{"compound": "Y3RhGe3", "space_group": "C2/m", "method": "r2SCAN", "number of 4p electrons per germanium atom in filled states": 3.0, "germanium 4p band centre (filled states only, Fermi level at zero) [eV]": -2.76}
{"compound": "La3Nb2P2N4", "space_group": "I4/mmm", "method": "r2SCAN", "number of 3p electrons per phosphorus atom in filled states": 3.7, "phosphorus 3p band centre (filled states only, Fermi level at zero) [eV]": -2.65, "number of 2p electrons per nitrogen atom in filled states": 4.0, "nitrogen 2p band centre (filled states only, Fermi level at zero) [eV]": -3.60}
{"compound": "Ca2Zn5Ga", "space_group": "Cmcm", "method": "r2SCAN", "number of 3d electrons per zinc atom in filled states": 10, "zinc 3d band centre (filled states only, Fermi level at zero) [eV]": -7.44, "number of 4s electrons per gallium atom in filled states": 1.7, "gallium 4s band centre (filled states only, Fermi level at zero) [eV]": -6.17, "number of 4p electrons per gallium atom in filled states": 3.4, "gallium 4p band centre (filled states only, Fermi level at zero) [eV]": -1.86}
{"compound": "Ce2Rh3Si5", "space_group": "Ibam", "method": "r2SCAN", "number of 5d electrons per cerium atom in filled states": 2.5, "cerium 5d band centre (filled states only, Fermi level at zero) [eV]": -2.93, "number of 4f electrons per cerium atom in filled states": 1.1, "cerium 4f band centre (filled states only, Fermi level at zero) [eV]": -0.55, "number of 4d electrons per rhodium atom in filled states": 8.3, "rhodium 4d band centre (filled states only, Fermi level at zero) [eV]": -3.29}
{"compound": "InMo3Se3", "space_group": "P63/m", "method": "r2SCAN+rVV10", "number of 5s electrons per indium atom in filled states": 1.9, "indium 5s band centre (filled states only, Fermi level at zero) [eV]": -4.08, "number of 5p electrons per indium atom in filled states": 1.0, "number of 4d electrons per molybdenum atom in filled states": 5.2, "molybdenum 4d band centre (filled states only, Fermi level at zero) [eV]": -3.18, "number of 4p electrons per selenium atom in filled states": 4.4}
{"compound": "Ti2NiPtGe2", "space_group": "Pm", "method": "r2SCAN", "number of 4s electrons per germanium atom in filled states": 1.5, "occupied Ge 4s band centre relative to the VBM [eV]": -8.95, "number of 4p electrons per germanium atom in filled states": 3.2, "occupied Ge 4p band centre relative to the VBM [eV]": -3.05}
{"compound": "Ba6PdSe5", "space_group": "C2/m", "method": "r2SCAN+rVV10", "number of 5p electrons per barium atom in filled states": 6.0, "occupied Ba 5p band centre relative to the VBM [eV]": -12.62, "number of 4d electrons per palladium atom in filled states": 9.8, "occupied Pd 4d band centre relative to the VBM [eV]": -1.11, "number of 4p electrons per selenium atom in filled states": 5.5, "occupied Se 4p band centre relative to the VBM [eV]": -1.56}
{"compound": "Cs2KGdF6", "space_group": "I4/m", "method": "r2SCAN", "number of 5p electrons per cesium atom in filled states": 5.9, "occupied Cs 5p band centre relative to the VBM [eV]": -5.34, "number of 3p electrons per potassium atom in filled states": 6.0, "occupied K 3p band centre relative to the VBM [eV]": -9.69, "number of 5d electrons per gadolinium atom in filled states": 1.0, "occupied Gd 5d band centre relative to the VBM [eV]": -1.96}
{"compound": "C16H20CaO12P2", "space_group": "P-1", "method": "r2SCAN+rVV10", "number of 1s electrons per hydrogen atom in filled states": 0.6, "occupied H 1s band centre relative to the VBM [eV]": -5.62, "number of 2p electrons per carbon atom in filled states": 2.8, "occupied C 2p band centre relative to the VBM [eV]": -4.20, "number of 3p electrons per phosphorus atom in filled states": 1.2, "occupied P 3p band centre relative to the VBM [eV]": -5.41}
{"compound": "Rb4Y3PuO8", "space_group": "R-3m", "method": "r2SCAN+U", "number of 4p electrons per rubidium atom in filled states": 5.9, "occupied Rb 4p band centre relative to the VBM [eV]": -12.67, "number of 4d electrons per yttrium atom in filled states": 1.2, "occupied Y 4d band centre relative to the VBM [eV]": -4.19, "number of 6d electrons per plutonium atom in filled states": 1.2, "occupied Pu 6d band centre relative to the VBM [eV]": -4.33}
{"compound": "Ba12MgZn5", "space_group": "Immm", "method": "r2SCAN", "number of 5p electrons per barium atom in filled states": 6.0, "barium 5p band centre (filled states only, Fermi level at zero) [eV]": -14.52, "number of 3d electrons per zinc atom in filled states": 10, "zinc 3d band centre (filled states only, Fermi level at zero) [eV]": -7.24}
{"compound": "type-I clathrate Si", "space_group": "Pm-3n", "method": "r2SCAN", "number of 3p electrons per silicon atom in filled states": 2.8, "occupied Si 3p band centre relative to the VBM [eV]": -2.90}
{"compound": "PtGeTe", "space_group": "Pmn21", "method": "r2SCAN", "number of 5d electrons per platinum atom in filled states": 8.8, "platinum 5d band centre (filled states only, Fermi level at zero) [eV]": -4.19, "number of 4s electrons per germanium atom in filled states": 1.6, "germanium 4s band centre (filled states only, Fermi level at zero) [eV]": -8.65, "number of 4p electrons per germanium atom in filled states": 2.6, "germanium 4p band centre (filled states only, Fermi level at zero) [eV]": -3.65}
{"compound": "C16H13Br2ClN2O3", "space_group": "P21", "method": "r2SCAN+rVV10", "number of 2p electrons per nitrogen atom in filled states": 3.7, "occupied N 2p band centre relative to the VBM [eV]": -4.25, "number of 4p electrons per bromine atom in filled states": 5.0, "occupied Br 4p band centre relative to the VBM [eV]": -2.03, "number of 3p electrons per chlorine atom in filled states": 5.1, "occupied Cl 3p band centre relative to the VBM [eV]": -2.97}
{"compound": "Ti6NiPd5", "space_group": "C2/m", "method": "r2SCAN", "number of 3d electrons per titanium atom in filled states": 2.8, "titanium 3d band centre (filled states only, Fermi level at zero) [eV]": -1.81, "number of 3d electrons per nickel atom in filled states": 8.8, "nickel 3d band centre (filled states only, Fermi level at zero) [eV]": -2.07, "number of 4d electrons per palladium atom in filled states": 9.2, "palladium 4d band centre (filled states only, Fermi level at zero) [eV]": -3.93}
{"compound": "ordered K0.5Na0.5InCl4", "space_group": "I-4", "method": "r2SCAN+rVV10", "number of 3p electrons per potassium atom in filled states": 6.0, "occupied K 3p band centre relative to the VBM [eV]": -10.78, "number of 5s electrons per indium atom in filled states": 0.8, "occupied In 5s band centre relative to the VBM [eV]": -5.91, "number of 5p electrons per indium atom in filled states": 1.3, "number of 3p electrons per chlorine atom in filled states": 5.5}